DFT results

According to r²SCAN+rVV10, Pm-3m LuPd(100) on Cmce Ba5Sb4(001) (remark: this method failed a lab check: work of separation) has an ideal work of separation of 1.26 J m-2.

At the r²SCAN+rVV10 level, Ba2ZnSb2(010) deposited on Sb2Te2Se(0001) shows an ideal work of separation of 0.492 J m-2, a closest atomic contact across the interface of 3.51 angstrom and an interfacial dipole energy of -1.15 eV.